compound  functional  valence band offset (CuCrO₂ relative to AgAlO₂) [eV]  conduction band offset (CuCrO₂ relative to AgAlO₂) [eV]
CuCrO₂(1-102)/AgAlO₂(10-10)  r²SCAN+rVV10 with HSE06 band edges  1.22  1.61